## AgNiP (F-43m, cubic)
PBEsol+DMFT results
electronic specific heat coefficient: 6.315 mJ/(mol K²)

## CaRhAl4 (Pmma, orthorhombic)
DFT (r2SCAN) results
ΔE_hull: 26 meV per atom
cohesive energy of the solid: 4.29 eV atom⁻¹
Fermi-level density of states: 0.25 per eV per atom
band-structure Sommerfeld coefficient γ_band: 3.48 mJ/(mol K²)
mass per unit volume: 3.77 g/cc

## HfFe3Ge2 (P63/mmc, hexagonal)
DFT (r2SCAN) results
ΔE_hull: 72 meV per atom
cohesive energy of the solid: 4.93 eV atom⁻¹
Fermi-level density of states: 0.56 per eV per atom
band-structure Sommerfeld coefficient γ_band: 7.92 mJ/(mol K²)
mass per unit volume: 9.49 g/cc
heat of formation with spin-orbit effects included: -0.240 eV atom⁻¹

## ThTiSi3 (P63/mmc, hexagonal)
DFT (r2SCAN) results
ΔE_hull: 0.0 meV per atom
cohesive energy of the solid: 5.63 eV atom⁻¹
Fermi-level density of states: 0.53 per eV per atom
band-structure Sommerfeld coefficient γ_band: 6.20 mJ/(mol K²)
mass per unit volume: 6.51 g/cc
heat of formation with spin-orbit effects included: -0.703 eV atom⁻¹

## YNi2Al2 (I4/mmm, tetragonal), (100)-oriented surface, 3.9 Å film
PBEsol+DMFT results
electronic specific heat coefficient: 13.390 mJ/(mol K²)

## Mg7Ni2Cu2 (C2/m, monoclinic)
DFT (r2SCAN) results
ΔE_hull: 87 meV per atom
cohesive energy of the solid: 2.67 eV atom⁻¹
Fermi-level density of states: 0.41 per eV per atom
band-structure Sommerfeld coefficient γ_band: 10.6 mJ/(mol K²)
mass per unit volume: 3.78 g/cc

## RbCu2F4 (I41/a, tetragonal)
DFT (r2SCAN) results
ΔE_hull: 99 meV per atom
cohesive energy of the solid: 3.71 eV atom⁻¹
Fermi-level density of states: 0.45 per eV per atom
band-structure Sommerfeld coefficient γ_band: 7.42 mJ/(mol K²)
mass per unit volume: 4.45 g/cc

## SrIr4Ge2 (P42/mnm, tetragonal)
r²SCAN, harmonic results
r²SCAN-calculated S_vib at 298 K: 244.3 J/(mol K)
maximum Γ-point phonon frequency ω_max (r²SCAN, no non-analytic term correction): 240 cm-1
r2SCAN most negative phonon frequency (0 if no imaginary modes): 0 cm-1
r2SCAN-calculated lowest optical vibrational frequency at Γ (minus sign for imaginary modes): 65 cm-1
mode-averaged phonon frequency ω_avg from the r2SCAN meta-GGA: 153 cm-1
phonon zero-point energy computed with the r2SCAN functional: 28.4 meV per atom

## Y2Th4SnSe12 (C2/m)
r²SCAN+rVV10, harmonic, at constant volume results
harmonic heat capacity at 298 K by r2SCAN: 458 J/(mol K)

## amorphous Sb47Se29Te24
r²SCAN+rVV10 results
remark: a learned potential made the glass
vibrational entropy at 300 K: 5.76 k_B per atom
ZPVE: 19.1 meV per atom

## NbB4 (P63/mmc, hexagonal)
PET-OMAD-S (machine-learned potential) results
lowest optical phonon frequency at Γ (imaginary shown as negative): 101.6 cm-1
linear CTE α_avg (300 K): 5.761 ppm/K
Grüneisen γ(300 K): 1.294
Cp at 300 K: 77.95 J/(mol K)
entropy (298.15 K): 56.95 J/(mol K)

## Au2O3 (Fdd2, orthorhombic)
DFT (PBEsol) results
lowest optical phonon frequency at Γ (imaginary shown as negative): 88.64 cm-1
linear CTE α_avg (300 K): 5.492 ppm/K
Grüneisen γ(300 K): 0.592
Cp at 300 K: 95.85 J/(mol K)
entropy (298.15 K): 108.80 J/(mol K)
measured: heat capacity 114 J/(mol K) (298 K), standard entropy 125 J/(mol K) (298 K)

## Co2Rh2Pt (C2/m, monoclinic)
DFT (r2SCAN) results
ΔE_hull: 54 meV per atom
cohesive energy of the solid: 5.22 eV atom⁻¹
Fermi-level density of states: 0.93 per eV per atom
band-structure Sommerfeld coefficient γ_band: 10.90 mJ/(mol K²)
mass per unit volume: 13.06 g/cc
heat of formation with spin-orbit effects included: -0.018 eV atom⁻¹

## Rh3Ir (P63/mmc, hexagonal)
PBEsol+DMFT results
electronic specific heat coefficient: 15.068 mJ/(mol K²)

## ScHfNi2Ga4 (Amm2, orthorhombic)
DFT (r2SCAN) results
ΔE_hull: 0.0 meV per atom
cohesive energy of the solid: 4.53 eV atom⁻¹
Fermi-level density of states: 0.23 per eV per atom
band-structure Sommerfeld coefficient γ_band: 4.40 mJ/(mol K²)
mass per unit volume: 8.53 g/cc
heat of formation with spin-orbit effects included: -0.643 eV atom⁻¹

## ZrIrAl5 (P4/mmm, tetragonal)
DFT (r2SCAN) results
ΔE_hull: 20 meV per atom
cohesive energy of the solid: 5.09 eV atom⁻¹
Fermi-level density of states: 0.31 per eV per atom
band-structure Sommerfeld coefficient γ_band: 5.18 mJ/(mol K²)
mass per unit volume: 5.84 g/cc
heat of formation with spin-orbit effects included: -0.685 eV atom⁻¹